Computed values

Within DFT-r2SCAN, tetragonal SrRu$_{2}$GeAs [I4mm, no. 107] (+2% biaxial strain in the (001) plane) is found to have a (001) out-of-plane strain of -1.831 %.
tetragonal TiCo$_{2}$Sn [P4/mmm, no. 123] (-0.5% biaxial strain in the (001) plane) was studied in DFT-r2SCAN, where its (001) out-of-plane strain equals 0.387 %.
Within DFT-r2SCAN, Pb4HgTe5 [I4/mmm] (-2% biaxial strain in the (001) plane) is found to have a (001) out-of-plane strain of 1.228 %.
Sc3CoPt2 [P4/mmm] (-0.75% biaxial strain in the (001) plane) was studied in DFT-PBEsol, where its (001) out-of-plane strain equals 0.984 %.
Hf2Ti2IrCu [P4/mmm] (-3.6% biaxial strain in the (001) plane) was studied in DFT-r2SCAN, where its (001) out-of-plane strain equals 4.455 %.
Within DFT-PBEsol, tetragonal HfZrIr$_{2}$Co$_{2}$In$_{2}$ [P-4m2, no. 115] (-1.6% biaxial strain in the (001) plane) is found to have a (001) out-of-plane strain of 2.240 %.